| Compound | Space group | System | Functional | Formation energy [eV] |
|---|---|---|---|---|
| hafnium titanium antimonide (Hf₃Ti₂Sb₃) | No. 193 | neutral Sb-on-Ti antisite, 32-atom host supercell, chemical potentials taken from the elemental phases | DFT (PBEsol) | 3.19 |
| In2GaAlAs4 | I-42m | neutral Ga-on-Al antisite, 40-atom cell, from the pure elements | PET-OMAD-S (machine-learned potential) | 0.26 |